Simulation summary

## monoclinic Ga6InN2As5 (Cm)
PET-OMat-S (machine-learned potential) results
bulk modulus: 71 GPa

## monoclinic potassium tetratitanate (K2Ti4O9) (C2/m)
r2SCAN+U results
bulk modulus: 110 GPa

## tetragonal Ag2MgSnS4 (I-4)
DFT-r2SCAN results
bulk modulus: 57 GPa

## orthorhombic Li4Ca(BO3)2 (Pnnm)
DFT-r2SCAN results
bulk modulus: 86 GPa

## RhMoO4 (Cmmm)
r2SCAN+U results
bulk modulus: 259 GPa

## triclinic C13H12AgN3S2 (P-1)
r2SCAN+rVV10 results
bulk modulus: 14 GPa

## tetragonal Ba3In2O5F2 (I4/mmm)
r2SCAN+rVV10 results
bulk modulus: 102 GPa

## rhombohedral MnTi3Te6 (R-3)
DFT-r2SCAN results
bulk modulus: 40 GPa

## cubic disodium telluride (Na2Te) (Fm-3m)
r2SCAN+rVV10 results
bulk modulus: 22 GPa

## tetragonal ScTi4In5 (P4/mmm)
DFT-r2SCAN results
bulk modulus: 92 GPa

## tetragonal Ti3Te2 (I4/mmm)
r2SCAN+rVV10 results
bulk modulus: 50 GPa

## monoclinic SrLaZnRuO6 (Pc)
DFT-r2SCAN results
bulk modulus: 156 GPa